Li2CdGeSe4 in Pmn21 was studied in r2SCAN, where its formation enthalpy equals -0.9 eV per atom.
Ti2Os3Si in P-3m1, no. 164 was studied in r2SCAN, where its formation enthalpy equals -0.7 eV per atom.
PbSi5Ge3C3 in Cm was studied in PET-MAD-S 1.6 (machine-learned potential), where its formation enthalpy equals 0.4 eV per atom.
Within r2SCAN, BaMg2S3 in Cmc21, no. 36 is found to have a formation enthalpy of -1.9 eV per atom.
Y4GaSb in I4mm, no. 107 was studied in r2SCAN, where its formation enthalpy equals -0.7 eV per atom.
Within rVV10, PdRuGe in F-43m, no. 216 is found to have a formation enthalpy of -0.1 eV per atom.
Within r2SCAN+rVV10, lanthanum vanadate in P21/c, no. 14 is found to have a formation enthalpy of -3.3 eV per atom.
Within PBE, Mg6CoNi2 in C222, no. 21 is found to have a formation enthalpy of -0.1 eV per atom.
NiGeSi2 in P-3m1, no. 164 was studied in r2SCAN+rVV10, where its formation enthalpy equals -0.2 eV per atom.
Within r2SCAN, LiSnN in P63mc is found to have a formation enthalpy of -0.2 eV per atom.
Within r2SCAN+rVV10, RbLiHfTe3 in P21/m, no. 11 is found to have a formation enthalpy of -1.1 eV per atom.
Within r2SCAN, CeCoPt4Si in P4/mmm, no. 123 is found to have a formation enthalpy of -0.7 eV per atom.
Within r2SCAN, ordered Mg2Si0.75Ge0.25 in Pm-3m, no. 221 is found to have a formation enthalpy of -0.2 eV per atom.
Within PBE, TaB2Se4 in P3m1, no. 156 is found to have a formation enthalpy of -0.4 eV per atom.
SrCdO2 in R-3m, no. 166 was studied in HSE06, where its formation enthalpy equals -1.9 eV per atom.
Within r2SCAN, magnesium silver antimonide in P4/nmm, no. 129 is found to have a formation enthalpy of -0.2 eV per atom.